GaIrTiMg (space group F-43m) | r2SCAN (remark: signs depend on the cell's orientation) | piezoelectric stress coefficient (e14) -0.60 C/m²
Y6Sr2BaO12 (space group P-6) | r2SCAN (remark: signs depend on the cell's orientation) | piezoelectric stress coefficient (e11) -0.12 C/m² | piezoelectric stress coefficient (e22) 0.19 C/m²
Fe2BaS3 (space group Pm) | r2SCAN and PBEsol+U (remark: signs depend on the cell's orientation) | piezoelectric stress coefficient (e31) 0.06 C/m² | piezoelectric stress coefficient (e32) -0.01 C/m² | piezoelectric stress coefficient (e33) -0.04 C/m² | piezoelectric stress coefficient (e35) 0.04 C/m²
ScSbO3 (space group R3m) | r2SCAN (remark: signs depend on the cell's orientation) | piezoelectric stress coefficient (e15) -1.09 C/m² | piezoelectric stress coefficient (e22) 0.50 C/m² | piezoelectric stress coefficient (e31) -0.89 C/m² | piezoelectric stress coefficient (e33) -0.69 C/m²